First-principles data

Task: estimate the r2SCAN with HSE06 band edges result for the point defect In_Cd in SnCd2SiP4 (I-4) (2a site at (0, 0, 0)).
Answer: (+/0) CTL above the VBM 1.94 eV and (+/0) CTL below the CBM 0.01 eV

Task: estimate the r2SCAN with HSE06 band edges result for F on O's site in Cd4OS3 (Pmn21).
Answer: (+/0) CTL above the VBM 1.75 eV and (+/0) CTL below the CBM 0.02 eV

Q: What does r2SCAN with HSE06 band edges give for the point defect Va_Ag in Ga2CuAgSe4 (I-4)?
A: The (0/-) CTL above the VBM is 0.05 eV and the (0/-) CTL below the CBM is 1.26 eV.

Task: estimate the hybrid DFT (HSE06) result for the point defect Va_Se in In2Mg2Se5 (P-3m1) (1a site at (0, 0, 0)) (remark: further charges may be stable).
Answer: (2+/+) CTL above the VBM 1.39 eV, (2+/+) CTL below the CBM 0.06 eV, (+/0) CTL above the VBM 1.43 eV and (+/0) CTL below the CBM 0.01 eV

Task: estimate the r2SCAN with HSE06 band edges result for the point defect H_i in CdMg5O6 (C2/m).
Answer: (+/-) CTL above the VBM 3.93 eV and (+/-) CTL below the CBM 0.62 eV

Task: estimate the r2SCAN with HSE06 band edges result for the point defect H_i in LN-type zinc tin trioxide.
Answer: (+/0) CTL above the VBM 3.13 eV and (+/0) CTL below the CBM 0.01 eV

Task: estimate the r2SCAN with HSE06 band edges result for the point defect In_Cd in stannite CCdTS (I-42m).
Answer: (+/0) CTL above the VBM 1.05 eV and (+/0) CTL below the CBM 0.01 eV

Q: What does hybrid DFT (HSE06) give for the point defect Mg_Sc in FrScSe2O8 (P-3) (remark: further charges may be stable)?
A: The (+/0) CTL above the VBM is 0.55 eV, the (+/0) CTL below the CBM is 5.67 eV, the (0/-) CTL above the VBM is 0.99 eV and the (0/-) CTL below the CBM is 5.22 eV.

Q: What does hybrid DFT (HSE06) give for the point defect Al_Ge in SnGeS3 (P21/c) (remark: further charges may be stable)?
A: The (0/-) CTL above the VBM is 0.08 eV and the (0/-) CTL below the CBM is 2.09 eV.

Q: What does hybrid DFT (HSE06) give for the point defect Li_Cd in CdCu2GeTeSe3 (Cm)?
A: The (0/-) CTL above the VBM is 0.04 eV and the (0/-) CTL below the CBM is 0.76 eV.

Q: What does hybrid DFT (HSE06) give for the point defect Va_O in Ruddlesden-Popper Al2La2SrO7 (crystallographic site 2b, atomic coordinates (0, 0, 0.5)) (remark: further charges may be stable)?
A: The (2+/+) CTL above the VBM is 3.64 eV, the (2+/+) CTL below the CBM is 0.74 eV, the (+/0) CTL above the VBM is 4.12 eV and the (+/0) CTL below the CBM is 0.26 eV.

Q: What does hybrid DFT (HSE06) give for the point defect Cl_S in HfS2 (hafnium disulphide) (R-3m)?
A: The (+/0) CTL above the VBM is 1.76 eV and the (+/0) CTL below the CBM is 0.02 eV.